Calculated properties

## MnCr$_2$F$_8$ (space group I$\bar{4}$2m)
r²SCAN+U results
magnitude of the Cr quadrupole coupling constant: 5.25 MHz
highest pure quadrupole resonance frequency of chromium: 2.75 MHz

## HfZrTiRh (space group Imm2)
DFT-r2SCAN results
magnitude of the Zr quadrupole coupling constant: 32.2 MHz
highest pure quadrupole resonance frequency of zirconium: 9.63 MHz
electric field gradient V$_{zz}$ at Ti: 2.37 ×10²¹ V/m²
EFG asymmetry parameter η at the Ti site: 0.87
magnitude of the Ti quadrupole coupling constant: 14.2 MHz
highest pure quadrupole resonance frequency of titanium: 2.79 MHz

## TlPa(BO$_3$)$_2$ (space group C2/c)
DFT-r2SCAN results
magnitude of the B quadrupole coupling constant: 3.02 MHz
highest pure quadrupole resonance frequency of boron: 1.51 MHz

## Sc$_2$Ni$_9$Al (space group P4/mmm)
DFT-r2SCAN results
magnitude of the Al quadrupole coupling constant: 1.09 MHz
highest pure quadrupole resonance frequency of aluminum: 0.327 MHz

## CaNiSi$_3$ (space group I4mm)
DFT-r2SCAN results
magnitude of the Ni quadrupole coupling constant: 7.16 MHz
highest pure quadrupole resonance frequency of nickel: 3.58 MHz

## Cs2KAuO2 (space group P42/mnm)
r²SCAN+rVV10 results
magnitude of the K quadrupole coupling constant: 12.5 MHz
highest pure quadrupole resonance frequency of potassium: 6.31 MHz
electric field gradient V$_{zz}$ at O: 10.6 ×10²¹ V/m²
EFG asymmetry parameter η at the O site: 0.14
magnitude of the O quadrupole coupling constant: 6.55 MHz
highest pure quadrupole resonance frequency of oxygen: 1.96 MHz

## BaSrZn$_2$In$_2$ (space group P$\bar{3}$m1)
DFT-r2SCAN results
magnitude of the Sr quadrupole coupling constant: 22.8 MHz
highest pure quadrupole resonance frequency of strontium: 3.81 MHz
electric field gradient V$_{zz}$ at Zn: 6.08 ×10²¹ V/m²
EFG asymmetry parameter η at the Zn site: 0.00
magnitude of the Zn quadrupole coupling constant: 17.9 MHz
highest pure quadrupole resonance frequency of zinc: 5.38 MHz

## C$_8$H$_9$BrO$_2$ (space group Pnma)
r²SCAN+rVV10 results
magnitude of the Br quadrupole coupling constant: 545 MHz
highest pure quadrupole resonance frequency of bromine: 273 MHz

## C$_{12}$H$_{11}$Cl$_2$MnN$_5$O (space group Cc)
r²SCAN+rVV10 results
magnitude of the O quadrupole coupling constant: 8.03 MHz
highest pure quadrupole resonance frequency of oxygen: 2.29 MHz

## KNaLaBiO$_5$ (space group P4/nmm)
DFT-r2SCAN results
magnitude of the Na quadrupole coupling constant: 1.60 MHz
highest pure quadrupole resonance frequency of sodium: 0.801 MHz
electric field gradient V$_{zz}$ at La: -1.83 ×10²¹ V/m²
EFG asymmetry parameter η at the La site: 0.00
magnitude of the La quadrupole coupling constant: 9.13 MHz
highest pure quadrupole resonance frequency of lanthanum: 1.96 MHz

## Sc$_2$Fe$_5$GeB$_2$ (space group P4/mbm)
DFT-r2SCAN results
magnitude of the Ge quadrupole coupling constant: 14.2 MHz
highest pure quadrupole resonance frequency of germanium: 2.37 MHz
electric field gradient V$_{zz}$ at B: -0.46 ×10²¹ V/m²
EFG asymmetry parameter η at the B site: 0.48
magnitude of the B quadrupole coupling constant: 0.454 MHz
highest pure quadrupole resonance frequency of boron: 0.236 MHz

## LiGaF4 (space group Cmmm)
DFT-r2SCAN results
magnitude of the Ga quadrupole coupling constant: 34.8 MHz
highest pure quadrupole resonance frequency of gallium: 18.5 MHz

## Ti$_2$MnPt$_2$CuGa$_2$ (space group P$\bar{4}$m2)
DFT-r2SCAN results
magnitude of the Mn quadrupole coupling constant: 2.28 MHz
highest pure quadrupole resonance frequency of manganese: 0.685 MHz
electric field gradient V$_{zz}$ at Cu: 0.02 ×10²¹ V/m²
electric field gradient V$_{zz}$ at Ga: -1.75 ×10²¹ V/m²
EFG asymmetry parameter η at the Ga site: 0.47
magnitude of the Ga quadrupole coupling constant: 7.25 MHz

## perovskite NaMgH$_3$
DFT-r2SCAN results
magnitude of the Mg quadrupole coupling constant: 0.514 MHz
highest pure quadrupole resonance frequency of magnesium: 0.148 MHz

## CaTaNbO$_6$ (space group P$\bar{3}$1c)
DFT-r2SCAN results
magnitude of the Ta quadrupole coupling constant: 615 MHz
highest pure quadrupole resonance frequency of tantalum: 132 MHz
electric field gradient V$_{zz}$ at Nb: 2.87 ×10²¹ V/m²
EFG asymmetry parameter η at the Nb site: 0.00
magnitude of the Nb quadrupole coupling constant: 22.2 MHz
highest pure quadrupole resonance frequency of niobium: 3.70 MHz

## Cr$_2$Ni$_9$Pd (space group P4/mmm)
DFT-r2SCAN results
magnitude of the Pd quadrupole coupling constant: 8.16 MHz
highest pure quadrupole resonance frequency of palladium: 2.45 MHz

## FrLiMgS$_2$ (space group I$\bar{4}$m2)
r²SCAN+rVV10 results
magnitude of the S quadrupole coupling constant: 4.36 MHz
highest pure quadrupole resonance frequency of sulfur: 2.30 MHz

## VMoSe2S2 (space group P-6m2)
r²SCAN+rVV10 results
magnitude of the Mo quadrupole coupling constant: 3.23 MHz
highest pure quadrupole resonance frequency of molybdenum: 0.969 MHz
electric field gradient V$_{zz}$ at Se: -9.80 ×10²¹ V/m²
EFG asymmetry parameter η at the Se site: 0.00
electric field gradient V$_{zz}$ at S: -5.18 ×10²¹ V/m²
EFG asymmetry parameter η at the S site: 0.00

## PuICl (space group P3m1)
r²SCAN+rVV10 results
magnitude of the Cl quadrupole coupling constant: 1.29 MHz
highest pure quadrupole resonance frequency of chlorine: 0.647 MHz

## Ni$_2$CrSe$_4$ (space group P$\bar{1}$)
DFT-r2SCAN results
magnitude of the Cr quadrupole coupling constant: 3.49 MHz
highest pure quadrupole resonance frequency of chromium: 1.81 MHz

## Hf$_5$Ge$_3$B (space group P6$_3$/mcm)
DFT-r2SCAN results
magnitude of the B quadrupole coupling constant: 0.720 MHz
highest pure quadrupole resonance frequency of boron: 0.360 MHz

## TiNbSe$_4$ (space group C2/m)
r²SCAN+rVV10 results
magnitude of the Nb quadrupole coupling constant: 50.1 MHz
highest pure quadrupole resonance frequency of niobium: 8.33 MHz

## CsV$_3$F$_9$ (space group P6/mmm)
r²SCAN+U results
magnitude of the V quadrupole coupling constant: 6.54 MHz
highest pure quadrupole resonance frequency of vanadium: 1.39 MHz

## Sc$_2$Fe$_6$Ge$_3$ (space group P$\bar{6}$2m)
DFT-r2SCAN results
magnitude of the Ge quadrupole coupling constant: 25.7 MHz
highest pure quadrupole resonance frequency of germanium: 4.25 MHz

## Ba$_2$PdRuO$_6$ (space group I4/m)
DFT-r2SCAN results
magnitude of the Ru quadrupole coupling constant: 53.5 MHz
highest pure quadrupole resonance frequency of ruthenium: 16.0 MHz

## Rb2Sn(OH)6 (space group R-3)
DFT-r2SCAN results
magnitude of the H quadrupole coupling constant: 0.265 MHz
highest pure quadrupole resonance frequency of hydrogen: 0.201 MHz

## ScCoAl$_3$ (space group Pnma)
DFT-r2SCAN results
magnitude of the Co quadrupole coupling constant: 30.4 MHz
highest pure quadrupole resonance frequency of cobalt: 5.84 MHz

## ZrCrIn5 (space group P4/mmm)
DFT-r2SCAN results
magnitude of the Cr quadrupole coupling constant: 1.14 MHz
highest pure quadrupole resonance frequency of chromium: 0.568 MHz

## K$_2$BaSrCl$_6$ (space group P2$_1$/c)
r²SCAN+rVV10 results
magnitude of the Ba quadrupole coupling constant: 12.7 MHz
highest pure quadrupole resonance frequency of barium: 6.92 MHz
electric field gradient V$_{zz}$ at Sr: 1.38 ×10²¹ V/m²
EFG asymmetry parameter η at the Sr site: 0.55
magnitude of the Sr quadrupole coupling constant: 10.2 MHz
highest pure quadrupole resonance frequency of strontium: 1.66 MHz

## Zr$_4$Sn$_2$CN (space group P$\bar{3}$m1)
DFT-r2SCAN results
magnitude of the N quadrupole coupling constant: 0.069 MHz
highest pure quadrupole resonance frequency of nitrogen: 0.052 MHz

## CaBiVO$_5$ (space group P2$_1$/c)
DFT-r2SCAN results
magnitude of the Bi quadrupole coupling constant: 683 MHz
highest pure quadrupole resonance frequency of bismuth: 113 MHz
electric field gradient V$_{zz}$ at V: 1.88 ×10²¹ V/m²
EFG asymmetry parameter η at the V site: 0.86
magnitude of the V quadrupole coupling constant: 2.36 MHz
highest pure quadrupole resonance frequency of vanadium: 0.467 MHz

## BaMg$_2$Si$_2$ (space group I4/mmm)
DFT-r2SCAN results
magnitude of the Mg quadrupole coupling constant: 1.30 MHz
highest pure quadrupole resonance frequency of magnesium: 0.389 MHz
electric field gradient V$_{zz}$ at Si: 3.65 ×10²¹ V/m²
EFG asymmetry parameter η at the Si site: 0.00